monoclinic SnRuTe(100) in P21/c, terminated by Te over Ru, from the bulk band edges
functional: r2SCAN
surface electron affinity (EA): 4.70 eV

trigonal Mg3Cu2 in P-3m1
functional: r2SCAN
heat of formation: 0.00 eV/atom

orthorhombic Ta3CP in Cmcm
functional: r2SCAN
atomic volume: 13.9 A^3/atom

beta-antimony trioxide
functional: r²SCAN+rVV10
heat of formation: -1.45 eV/atom
expt.: formation enthalpy = -166.9 kcal/mol, or -1.447 eV/atom (valentinite)

Cu2ZnGeSe2S2 in Pmn21
functional: HSE06 with spin–orbit coupling
intrinsic thermopower at 900 K with a scattering rate proportional to the density of states: -788 μV/K

orthorhombic GeSn3 in Pmmn
functional: r2SCAN
mean density of states in a window of roughly ±0.2 eV centred on EF: 0.039 states/eV per atom

cubic TiW(100) [bcc (100)]/cubic TiN(100) interface
functional: r²SCAN+rVV10
work of separation (WoS): 2.47 J m-2
minimum interfacial distance: 2.05 angstrom
contact potential: 1.02 eV

tetragonal MnPd9Zn2 in P4/mmm
functional: r2SCAN
(ρλ)_max (worst transport axis): 15.4 ×10⁻¹⁶ Ω m²

TeO2F2 in P21/c
functional: r2SCAN
atomic volume: 12.9 A^3/atom

RuNF2 in C2/c
functional: r²SCAN+rVV10
density: 5.25 g/cm^3
signed distance to the hull of all other phases (positive above): -104 meV atom⁻¹
atomization energy per atom: 4.68 eV/atom

MnBiSe2Br, (001) film, about 13 Å thick
functional: HSE06
remark: not the ground state
total magnetic moment per atom: 1.00 μB/atom

triclinic C6H4CuN5(011) in P-1, terminated by half a plane of H over H
functional: r²SCAN+rVV10
cleavage energy per unit area: 15.5 meV/Å^2
tensile surface stress τ averaged over in-plane directions: 0.1 N/m

cubic Zr3InB in Pm-3m
functional: r2SCAN
shear modulus μ: 84.7 GPa
E: 206 GPa
Poisson ratio: 0.21
density: 6.56 g/cm^3
B: 119 GPa
universal elastic anisotropy (AU): 0.22

tetragonal GaMoO4 in I41md
functional: r²SCAN+U
antiferromagnetic transition temperature: 20 K
mean-field estimate of the ordering temperature: 32 K
θCW: -41 K
magnon band width: 21 meV
maximum spin-wave velocity: 6.5 km s⁻¹
smallest spin wave velocity: 2.7 km s⁻¹

orthorhombic Mg2Ni5Si4 in Fmmm
functional: r2SCAN
calculated band-gap energy: 0.00 eV

V4SiTe8 in F-43m
functional: optPBE-vdW
atomic volume: 25.8 A^3/atom